Computed values

| compound | space group | case | theory | remark | result |
|---|---|---|---|---|---|
| sinoite (disilicon dinitride oxide) | - | F incorporated on the O sublattice neighboring P incorporated on the Si sublattice (F_O–P_Si) | PBE0 | - | transition level above valence band (+2/+1) 2.44 eV; transition level above valence band (+1/0) 2.64 eV; transition level above valence band (0/-2) 5.66 eV |
| rhombohedral B2BiO6Sc | R-3 | missing Bi atom (v_Bi) | HSE | - | transition level above valence band (+1/-1) 0.67 eV; transition level below conduction band (+1/-1) 4.46 eV; transition level above valence band (-1/-3) 0.83 eV; transition level below conduction band (-1/-3) 4.29 eV |
| Lu3B5O12 | Pmna | interstitial O | r2SCAN with HSE06 band edges | - | transition level above valence band (-1/-2) 4.04 eV; transition level below conduction band (-1/-2) 3.13 eV |
| orthorhombic O6ScY3 | Cmc21 | Mg incorporated on the Sc sublattice (Mg_Sc) | r2SCAN with HSE06 band edges | - | transition level above valence band (0/-1) 0.99 eV; transition level below conduction band (0/-1) 4.40 eV |
| YOF | P21/c | O on F's site | r2SCAN with HSE06 band edges | - | transition level above valence band (0/-1) 1.35 eV; transition level below conduction band (0/-1) 5.31 eV |
| rhombohedral tin sesquioxide (Sn2O3) | R-3 | missing O atom (v_O) | r2SCAN+rVV10 with HSE06 band edges | - | transition level above valence band (-1/-2) 2.53 eV; transition level below conduction band (-1/-2) 0.68 eV |
| orthorhombic Al4GaSb5 | Imm2 | C incorporated on the Sb sublattice (C_Sb), Wyck. 4d, x/a = 0, y/b = 0.3, z/c = 0.75 | r2SCAN+rVV10 with HSE06 band edges | - | transition level above valence band (0/-1) 0.03 eV; transition level below conduction band (0/-1) 1.57 eV |
| α-quartz silica | - | As incorporated on the Si sublattice neighboring Mg incorporated on the Si sublattice (As_Si–Mg_Si) | PBE0 | the host may rearrange around As_Si–Mg_Si(+2); the host may rearrange around As_Si–Mg_Si(+1) | transition level above valence band (+2/+1) 1.00 eV |
| hexagonal MoSe2Te2W | P-6m2 | missing W atom (v_W) | DD-RSH-CAM | further charges may be stable | transition level above valence band (-1/-2) 0.74 eV; transition level below conduction band (-1/-2) 0.30 eV |
| InSbSe | Cm | interstitial H | DD-RSH-CAM | - | transition level above valence band (+1/-1) 1.32 eV; transition level below conduction band (+1/-1) 0.45 eV |
| orthorhombic CuHfScSe4 | Imma | Mg incorporated on the Cu sublattice (Mg_Cu) | r2SCAN with HSE06 band edges | further charges may be stable | transition level above valence band (+1/0) 0.58 eV; transition level below conduction band (+1/0) 0.01 eV |
| orthorhombic MgO5Te2 | Pbcn | Sb incorporated on the Te sublattice (Sb_Te) | r2SCAN with HSE06 band edges | further charges may be stable | transition level above valence band (0/-1) 0.82 eV; transition level below conduction band (0/-1) 2.54 eV |